Task: estimate the rVV10 result for WPtSe4 (P2/m).
Answer: cell volume (6 atoms) 135.6 Å³

Q: What does PET-OMAD-S (machine-learned potential) give for ordered W0.5Mo0.5O3 (Fm-3m)?
A: The cell volume (32 atoms) is 438.8 Å³.

Q: What does r²SCAN+U give for MnGeO4 (I41md)?
A: The cell volume is 223.2 Å³ and the number of formula units Z is 4.

Q: What does DFT (r2SCAN) give for ZnAl2SnN4 (I-42m)?
A: The volume of the unit cell is 189.4 Å³ and the number of formula units Z is 2.

Task: estimate the DFT (r2SCAN) result for CuAg2Zn3 (P-3m1).
Answer: unit-cell volume 87.36 Å³ and number of formula units Z 1

Task: estimate the DFT (r2SCAN) result for SrVO2(PO4) (P21/c).
Answer: cell volume V (Z = 4) 456.8 Å³ and volume per atom 12.69 Å³

Task: estimate the HSE06+D3(BJ) result for ordered GaTe0.5S0.5 (R3m).
Answer: conventional cell volume (hexagonal axes, 12 atoms) 296.3 Å³ and volume per atom 24.69 Å³

Q: What does DFT (r2SCAN) give for RhVO4 (P21/c)?
A: The conventional cell volume (Z = 2) is 121.1 Å³.

Task: estimate the HISS result for Sr3Ga2Se6 (I4/mmm).
Answer: unit-cell volume (Z = 2) 600.0 Å³

Task: estimate the r²SCAN+SOC result for GaAl4P4Sb (R3m).
Answer: unit cell volume (hexagonal axes) 662.8 Å³ and number of formula units Z 3

Task: estimate the DFT (r2SCAN) result for OsReO6 (Fm-3m).
Answer: conventional cell volume (Z = 4) 418.2 Å³

Q: What does hybrid DFT (HSE06) give for Ta6W4CuRh (I4/mmm)?
A: The volume of the conventional unit cell is 394.5 Å³ and the number of atoms in the cell is 24.

Q: What does DFT-PBEsol give for Co4PdPt3 (I4/mmm)?
A: The cell volume V is 206.1 Å³ and the number of atoms in the cell is 16.

Q: What does DFT (r2SCAN) give for LuO (Fm-3m)?
A: The volume of the unit cell (Z = 4) is 102.7 Å³.

Task: estimate the DFT (r2SCAN) result for H-phase Ti2AlC.
Answer: cell volume 110.8 Å³ and number of formula units Z 2

Q: What does DFT (r2SCAN) give for Y2Ni2O7 (Imma)?
A: The unit-cell volume is 469.0 Å³ and the number of formula units Z is 4.

Q: What does DFT (r2SCAN) give for Fe3Pd4 (C2/m)?
A: The volume of the conventional unit cell is 195.2 Å³ and the number of formula units Z is 2.

Task: estimate the PET-MAD-S 1.6 (machine-learned potential) result for Al8C3Si3 (Cm).
Answer: unit cell volume 441.8 Å³ and number of atoms in the cell 28

Task: estimate the hybrid DFT (HSE06) result for CsLiZnF6 (P312).
Answer: unit-cell volume 153.0 Å³ and number of atoms in the cell 9

Q: What does SevenNet-0 (machine-learned potential) give for PVO4 (Cmmm) (remark: not the ground state)?
A: The volume of the conventional unit cell is 110.9 Å³, the number of atoms in the cell is 12 and the volume per atom is 9.240 Å³.

Task: estimate the PET-OMat-S (machine-learned potential) result for Ta2W2Ir (I4/mmm).
Answer: unit cell volume 166.7 Å³ and number of atoms in the cell 10

Q: What does DFT (r2SCAN) give for La6Ge2Si (Immm)?
A: The cell volume V is 1080 Å³, the number of atoms in the cell is 36 and the volume per atom is 30.01 Å³.

Task: estimate the DFT (r2SCAN) result for Mg3MoN4 (P2/c).
Answer: unit-cell volume (16 atoms) 162.9 Å³ and volume per atom 10.18 Å³

Task: estimate the SG4 result for Sr4AlGa5 (Amm2).
Answer: unit cell volume 549.8 Å³, number of formula units Z 2 and volume per atom 27.49 Å³